DFT results

With r2SCAN meta-GGA, we obtain for Zr2CoRu5B2 (P4/mbm, #127) a conventional cell volume of 263.6 Å³ and a number of atoms in the cell of 20.